Simulation summary

According to r2SCAN+rVV10, orthorhombic Cs$_{4}$H$_{2}$BrF (Imma, No. 74) has a ΔE$_{f}$ of -1.3 eV/atom.
According to r2SCAN+U+rVV10, monoclinic NaTiSnCl$_{6}$ (C2/c, No. 15) has a ΔE$_{f}$ of -1.7 eV/atom.